formula & space group & case & method & theoretical electronic band gap [eV] \\
\hline
La3Se5 & P63/mcm & - & HSE & 0.00 \\
ordered Sc₀.₅Ga₀.₅N & R3̄m & -2% strain applied along the [0001] axis & WC & 1.34 \\
Ti4RuPd & P4/mmm & - & GGA-PBEsol & 0.00 \\
Fr₂ZnS₂ & Ibam & - & HSE & 3.18 \\
Ba4CuAgIn2O8 & I4/mmm & - & GGA-PBEsol & 0.00 \\
huntite-type GdGa₃(BO₃)₄ & - & - & HSE & 6.69 \\
Ta₇Pt₆ & R3̄m & -1.5% strain applied along the [112̄0] axis & HSE & 0.00 \\
Sb₃As₅Te₆ & Pm & - & HSE & 0.00 \\
KCu2InF8 & I422 & - & HSE & 5.46 \\
ordered CuS₀.₅Te₀.₅ & R3m & - & HSE & 0.00 \\
K₅AsS₄Br₂ & Amm2 & - & HSE & 3.39 \\
Ba₄SbAsCl₂ & P2/m & - & HSE & 1.38 \\